DFT results

crystal & symmetry & functional & elastic shear modulus [GPa] & elastic modulus (E) [GPa] & Poisson's ratio & mass density [g/cc] & bulk modulus (K) [GPa] & Ranganathan–Ostoja-Starzewski anisotropy index & lab value \\
\hline
hexagonal Ba₅Sb₃ & P6₃/mcm, no. 193 & r²SCAN+rVV10 & 14.6 & 37.5 & 0.28 & 5.15 & 27.0 & 1.3 & density 5.25 g/cm³ (Mn5Si3 type, X-ray diffraction) \\
tetragonal BaMg₂IrGa & P4/mmm, no. 123 & r²SCAN & 32.0 & 81.8 & 0.28 & 5.91 & 60.8 & 4.1 & - \\